Calculated properties

- TaNb5AsP5 [Cm, no. 8]: GGA-PBEsol unit cell volume 379.1 Å³, number of formula units Z 2
- YTaN2O [Pmc21]: SevenNet-0 (machine-learned potential) volume of the unit cell 133.8 Å³, number of formula units Z 2